Computed values

WZrNiN$_{4}$ (#13); r²SCAN; cell volume V 169.4 Å³; number of atoms in the cell 14
Sr2Pd2Mg (C2/c); PBEsol; unit cell volume (20 atoms) 498.1 Å³; volume per atom 24.90 Å³
GaInSc$_{2}$O$_{6}$ (#187); TPSS; unit cell volume 122.4 Å³; number of formula units Z 1; volume per atom 12.24 Å³
TaNbCo2Si2 (P-4m2); GAM; unit-cell volume 86.50 Å³; number of formula units Z 1
ThAlNa$_{2}$HO$_{4}$ (#140); PBEsol; cell volume V (Z = 4) 418.0 Å³; volume per atom 11.61 Å³
Ge$_{2}$NF (#39); rev-vdW-DF2; volume of the conventional unit cell (16 atoms) 236.7 Å³; volume per atom 14.80 Å³
Pb2HfTiO6 (P4/mmm); PBEsol; conventional cell volume (10 atoms) 130.5 Å³; volume per atom 13.05 Å³
Ti$_{4}$ZnN$_{3}$ (#193); r²SCAN; unit cell volume 538.6 Å³; number of atoms in the cell 48
Al$_{4}$S$_{3}$Se$_{2}$Te (#8); rev-vdW-DF2; volume of the unit cell 425.8 Å³; number of atoms in the cell 20
K$_{2}$TeSe$_{2}$ (#71); r2SCAN+rVV10; cell volume V (10 atoms) 304.2 Å³
NiMn$_{2}$PdPt$_{2}$Fe$_{2}$ (#12); HSE06 (remark: doubtful: it relaxed to a cell whose proportions differ from the given one's by over 8%); volume of the conventional unit cell (Z = 2) 232.2 Å³
hexaindium heptasulfide (In$_{6}$S$_{7}$) (#11); HSE06; volume of the unit cell (Z = 2) 611.5 Å³
IrMn$_{5}$ (#65); PBEsol; unit cell volume (Z = 2) 137.6 Å³
Sn$_{2}$Ni$_{3}$Ag$_{3}$ (#6); PET-OMat-S (machine-learned potential); unit cell volume 128.8 Å³; number of formula units Z 1
Si2SnGe (P4/mmm); PBE; volume of the conventional unit cell 81.88 Å³; number of formula units Z 1
PdPbF6 (R-3); optB88-vdW; unit cell volume (hexagonal axes, Z = 3) 368.6 Å³; volume per atom 15.36 Å³
GeSiO$_{4}$ (#31); CHGNet 0.3.0 (machine-learned potential); unit cell volume 106.6 Å³; number of formula units Z 2; volume per atom 8.883 Å³
SnInTlZnP$_{4}$ (#82); HSE12s; volume of the conventional unit cell (Z = 2) 391.4 Å³
KAlPaN3 (Cmcm); r²SCAN; unit cell volume (24 atoms) 424.3 Å³; volume per atom 17.68 Å³
t-tellurium; r2SCAN+D3(BJ); cell volume (3 atoms) 101.7 Å³
AuCuTl$_{2}$Se$_{4}$ (#82); r2SCAN+rVV10; unit cell volume (Z = 2) 428.5 Å³; volume per atom 26.78 Å³
Zn$_{2}$AsI (#187); PET-MAD-S 1.6 (machine-learned potential); volume of the conventional unit cell (4 atoms) 90.36 Å³
As2O2Se (I4/mmm); PBEsol; unit cell volume (Z = 2) 139.4 Å³
Pt$_{3}$PdB$_{2}$ (#6); r²SCAN; unit cell volume 78.10 Å³; number of atoms in the cell 6
ZnCdSeTe (#9); Stillinger-Weber (force field); unit cell volume (16 atoms) 447.8 Å³; volume per atom 27.99 Å³
ThSe3 (P21/m); LDA; volume of the conventional unit cell (8 atoms) 220.1 Å³
CuAlPt$_{2}$W$_{2}$ (#11); EAM (force field); cell volume 183.6 Å³; number of formula units Z 2
Ta3Nb (Fm-3m); optB88-vdW; unit cell volume 289.9 Å³; number of formula units Z 4
ZrTaSe4 (C2/m); rVV10; volume of the unit cell 291.7 Å³; number of formula units Z 2; volume per atom 24.30 Å³
GeBi$_{2}$S$_{4}$ (#119); SevenNet-l3i5 (machine-learned potential); cell volume V (14 atoms) 351.8 Å³
InBAsSb (Pmm2); PET-OMat-S (machine-learned potential) (remark: doubtful: it relaxed to a cell whose proportions differ from the given one's by over 8%); volume of the unit cell 93.40 Å³; number of formula units Z 1
Cd$_{5}$SSe$_{2}$Te$_{2}$ (#160); r2SCAN+D3(BJ); unit cell volume (hexagonal axes) 901.0 Å³; number of formula units Z 3